{"compound": "monoclinic LiBaPb11", "space_group": "C2/m", "method": "r2SCAN+rVV10", "net magnetic moment [μB per atom]": 0.00}
{"compound": "C-type Dy2O3", "system": "interstitial lithium", "method": "HSE06 hybrid DFT", "remark": "further charges may be stable", "emission width at 300 K (hole capture at charge 0) [eV]": 0.67}
{"compound": "Nb4SiC2", "space_group": "Cmcm", "method": "PBEsol with the coupling to phonons", "Sommerfeld coefficient γ [mJ/(mol K²)]": 9.13}
{"compound": "monoclinic CaLaMo2O6", "space_group": "Pm", "method": "r2SCAN+U", "nearest neighbours (Mo–O) [Å]": 2.00, "nearest neighbours (Ca–O) [Å]": 2.33, "nearest neighbours (La–O) [Å]": 2.35}
{"compound": "cubic MoMn4Zn", "space_group": "F-43m", "method": "r2SCAN meta-GGA", "interband ε2 (0.5 eV)": 83, "interband ε2 (0.75 eV)": 46, "interband ε2 (1 eV)": 45, "interband ε2 (1.25 eV)": 58, "interband ε2 (1.5 eV)": 46, "interband ε2 (2 eV)": 37}
{"compound": "monoclinic Cu2CdGeTe3Se", "space_group": "Cm", "method": "r2SCAN+rVV10 shifted to the HSE06 gap", "calculated onset above band gap [eV]": 0.13, "onset of direct absorption at 10 per μm [eV]": 1.54, "direct absorption at 589 nm [per μm]": 31, "efficiency of an ideal solar cell 0.5 μm thick by direct absorption [%]": 19.5}
{"compound": "orthorhombic CaPtIn", "space_group": "Pnma", "system": "(100) surface plane, Ca termination above In", "method": "r2SCAN meta-GGA", "work function [eV]": 2.72}
{"compound": "rhombohedral SbAsTeSe2", "space_group": "R3m", "system": "tellurium monovacancy, in the growth that favours it most", "method": "r2SCAN+rVV10 with HSE06 band edges", "remark": "further charges may be stable", "formation energy with Fermi level at valence band top (charge +2) [eV]": 0.71, "formation energy with Fermi level at valence band top (charge 0) [eV]": 1.51}